1. Ta6Mo2W3Co [Immm]: r2SCAN meta-GGA bulk modulus 246 GPa